DFT-PBEsol predicts that monoclinic Ba6Se3TeS2 in C2/m, #12 (-3% biaxial strain in the (001) plane) has an εs of 14.7. DFT-PBEsol gives tetragonal AuGaSnS4 in I-4, #82 (remark: doubtful) an εs of 13.9. DFT-PBEsol predicts that rhombohedral ordered CaSe0.5Te0.5 in R-3m, #166 has an εs of 12.5. r²SCAN and r²SCAN+rVV10 predicts that tetragonal gallium(III) selenide in I41md, #109 has an εs of 8.1. r²SCAN and r²SCAN+rVV10 predicts that Ba2MgSbAs in Cmc21 has an εs of 16.3. DFT-r2SCAN gives rhombohedral ordered Mg0.8Zn0.2Se in R3m, #160 (at 1.5 GPa) an εs of 7.1. r²SCAN and r²SCAN+rVV10 gives trigonal ytterbium(II) iodide in P-3m1, #164 an εs of 6.5. DFT-PBEsol gives ScGaAl2N4 in Pmm2 (+2% biaxial strain in the (001) plane, other dimensions held) an εs of 10.9.